Calculated properties

[PBE] rhombohedral CrBS3 (space group #167): unit cell volume (hexagonal axes, Z = 6) = 481.5 Å³
[PBE] orthorhombic LiSbO3 (space group #70): unit cell volume = 988.8 Å³, number of formula units Z = 16
[LDA] CuAl2-type In2Cu: cell volume = 224.1 Å³, number of atoms in the cell = 12
[r2SCAN+U] orthorhombic nickel platinum oxide (NiPt3O6) (space group #65): unit-cell volume = 223.2 Å³, number of formula units Z = 2, volume per atom = 11.16 Å³